Calculated properties

## Hf2TaGe2 (space group P4/mbm)
DFT-PBEsol results
volume of the unit cell (Z = 2): 175.2 Å³

## CoNiB2 (space group Amm2)
SevenNet-l3i5 (machine-learned potential) results
volume of the unit cell (8 atoms): 63.39 Å³

## MgTlBiCl6 (space group P312)
DFT-r2SCAN results
volume of the unit cell (Z = 1): 280.4 Å³
volume per atom: 31.16 Å³

## TaNiPtZn (space group F222)
HSEsol results
volume of the unit cell: 223.5 Å³
number of formula units Z: 4

## In5AlSb6 (space group P3m1)
r2SCAN+rVV10 results
volume of the unit cell (12 atoms): 404.3 Å³
volume per atom: 33.69 Å³

## Ti4Co2LiIn4 (space group P2/m)
DFT-r2SCAN results
volume of the unit cell: 193.2 Å³
number of atoms in the cell: 11

## Zr6CB5 (space group C2/m)
DFT-PBEsol results
volume of the unit cell (Z = 2): 337.9 Å³
volume per atom: 14.08 Å³

## InMnF3 (space group Ama2)
DFT-PBEsol results
remark: not the ground state
volume of the unit cell (Z = 4): 360.0 Å³

## CaAl2As2 (space group R-3m)
DFT-PBEsol results
volume of the unit cell (hexagonal axes, 15 atoms): 345.0 Å³
volume per atom: 23.00 Å³

## CaAg3Ga3 (space group P2_1/m)
DFT-r2SCAN results
volume of the unit cell: 266.1 Å³
number of formula units Z: 2

## TaNbCo6 (space group Fm-3m)
DFT-PBEsol results
volume of the unit cell: 369.7 Å³
number of formula units Z: 4

## tetragonal Ru2Si3 (space group P-4c2)
DFT-r2SCAN results
volume of the unit cell (Z = 4): 275.2 Å³

## NaY3GeS3 (space group I4_132)
DFT-r2SCAN results
volume of the unit cell (64 atoms): 1473 Å³

## Cu3Si4 (space group I4/mmm)
PET-OMat-S (machine-learned potential) results
volume of the unit cell (14 atoms): 191.3 Å³
volume per atom: 13.66 Å³

## Ba2LaTaO6 (space group R-3)
DFT-r2SCAN results
volume of the unit cell (hexagonal axes, Z = 3): 485.9 Å³
volume per atom: 16.20 Å³

## VAlC2 (space group P3m1)
LAK results
volume of the unit cell (4 atoms): 44.23 Å³

## HfSiC2 (space group P-4m2)
AM05 results
volume of the unit cell (4 atoms): 51.60 Å³

## ZrAuGa (space group F-43m)
DFT-r2SCAN results
volume of the unit cell: 245.8 Å³
number of atoms in the cell: 12

## CrCoP (space group P-62m)
DFT-r2SCAN results
volume of the unit cell (Z = 3): 103.2 Å³

## Ti2WGa (space group P4/mmm)
DFT-r2SCAN results
volume of the unit cell (4 atoms): 63.20 Å³

## Cs2HfF6 (space group P-62m)
HSEsol results
volume of the unit cell (Z = 1): 148.2 Å³

## ordered Ga0.75Al0.25As0.75P0.25 (space group R3m)
PET-MAD-S 1.6 (machine-learned potential) results
volume of the unit cell (hexagonal axes, 24 atoms): 532.6 Å³

## Cu2HfBr6 (space group R-3)
r2SCAN+rVV10 results
volume of the unit cell (hexagonal axes): 710.1 Å³
number of formula units Z: 3

## CsCuCrF6 (space group Imma)
r2SCAN+rVV10 results
volume of the unit cell: 538.9 Å³
number of atoms in the cell: 36

## CaF2 (space group Fm-3m)
DFT-PBEsol results
volume of the unit cell: 159.1 Å³
number of formula units Z: 4

## Cu2ZnSiSe2Te2 (space group C2)
DFT-HSE06 results
volume of the unit cell (16 atoms): 385.7 Å³

## V2CAs2 (space group R-3m)
r2SCAN+D3(BJ) results
volume of the unit cell (hexagonal axes): 218.3 Å³
number of atoms in the cell: 15

## Na3LiZn2S4 (space group Imm2)
DFT-PBEsol results
volume of the unit cell: 388.5 Å³
number of formula units Z: 2

## Th2HfO6 (space group Pbcn)
DFT-r2SCAN results
volume of the unit cell: 502.2 Å³
number of atoms in the cell: 36

## C6FI2N3O6 (space group C2)
PET-MAD-S 1.6+D3(BJ) (machine-learned potential) results
volume of the unit cell (Z = 2): 585.1 Å³

## Ti3MnO8 (space group Cm)
r2SCAN+rVV10 results
volume of the unit cell: 276.1 Å³
number of atoms in the cell: 24

## Cs3MnO4 (space group I-42m)
DFT-PBE results
volume of the unit cell (16 atoms): 396.5 Å³